Simulation summary

r2SCAN meta-GGA run on TlAuHfTe3 (space group P21/m) finished: total magnetic moment = 0.00 μB per formula unit
r2SCAN meta-GGA run on Ta4Si3 (space group I-43d) finished: total magnetic moment = 0.00 μB per formula unit
GGA-PBE run on Li3UO4 (space group I4/mmm) finished: total magnetic moment = 0.00 μB per formula unit
r2SCAN+rVV10 run on Sc5Ge2Te2 (space group Cmce) (remark: the magnetic order is undecided) finished: total magnetic moment = 1.99 μB per formula unit
r2SCAN meta-GGA run on LiHF2 (lithium hydrogen difluoride) (space group R-3m) finished: total magnetic moment = 0.00 μB per formula unit
r2SCAN+rVV10 run on RbSn2IBr4 (space group I4/mcm) finished: total magnetic moment = 0.00 μB per formula unit
r2SCAN meta-GGA run on LiCa3NiO6 (space group R-3c) (remark: the magnetic order is undecided) finished: total magnetic moment = 1.00 μB per formula unit
r2SCAN meta-GGA run on AgNiNbO4 (space group P4322) (remark: another spin order may be lower) finished: total magnetic moment = 2.00 μB per formula unit
r2SCAN meta-GGA run on HfAgSn2 (space group I-4m2) finished: total magnetic moment = 0.00 μB per formula unit
r2SCAN meta-GGA run on NaSr2SbO (space group Pmma) finished: total magnetic moment = 0.00 μB per formula unit
r2SCAN meta-GGA run on CeB12 (cerium dodecaboride) (space group Fm-3m) finished: total magnetic moment = 0.00 μB per formula unit
PBE+U run on V2TlO5 (space group Pmn21) (remark: another spin order may be lower) finished: total magnetic moment = 1.00 μB per formula unit
GGA-PBE run on ScTiFe2Co2 (space group Imm2) finished: total magnetic moment = 4.53 μB per formula unit
r2SCAN meta-GGA run on CaMg3S4 (space group I-42m) finished: total magnetic moment = 0.00 μB per formula unit
r2SCAN+rVV10 run on HfNiAs2 (space group C2/m) finished: total magnetic moment = 0.00 μB per formula unit
r2SCAN meta-GGA run on Cr12P7 (space group P-6) finished: total magnetic moment = 0.59 μB per formula unit
r2SCAN meta-GGA run on Li2PdH3 (space group R-3m) finished: total magnetic moment = 0.00 μB per formula unit
r2SCAN+U run on CoFe3Sc3SnO12 (space group P63mc) (remark: the magnetic order is undecided) finished: total magnetic moment = 0.00 μB per formula unit
r2SCAN+rVV10 run on CuSe6Br2 (space group P-1) finished: total magnetic moment = 0.00 μB per formula unit
r2SCANh run on Bi10Ti12O39 (space group P1) finished: total magnetic moment = 0.00 μB per formula unit
r2SCAN meta-GGA run on Y2GaAl5 (space group Amm2) finished: total magnetic moment = 0.00 μB per formula unit
r2SCAN+rVV10 run on Ga2HfBr6 (space group P-31m) finished: total magnetic moment = 0.00 μB per formula unit
GGA-PBE run on MnVO4 (space group P21/c) finished: total magnetic moment = 4.00 μB per formula unit
r2SCAN meta-GGA run on Fe6Co2MnNi (space group P4mm) (remark: another spin order may be lower) finished: total magnetic moment = 24.50 μB per formula unit
r2SCAN+rVV10 run on ZnGa3ON3 (space group P3m1) finished: total magnetic moment = 0.00 μB per formula unit
HSE06 hybrid DFT run on Nb4CrN5 (space group I4/m) (remark: another spin order may be lower) finished: total magnetic moment = 2.69 μB per formula unit
r2SCAN+U run on Tl3Mn5O14 (space group R-3m) finished: total magnetic moment = 16.00 μB per formula unit
r2SCAN meta-GGA run on Ba6Ga2N6HI (space group Pm) finished: total magnetic moment = 0.00 μB per formula unit
r2SCAN meta-GGA run on Na3Li2Fe3Zr2Ti2O15 (space group P321) finished: total magnetic moment = 0.00 μB per formula unit
GGA-PBE run on ScFe6Al6 (space group Immm) finished: total magnetic moment = 9.89 μB per formula unit
r2SCANh run on MgVO2 (space group I41/amd) finished: total magnetic moment = 0.00 μB per formula unit
r2SCAN+rVV10 run on Cs2Ag2US4 (space group C2/m) finished: total magnetic moment = 2.00 μB per formula unit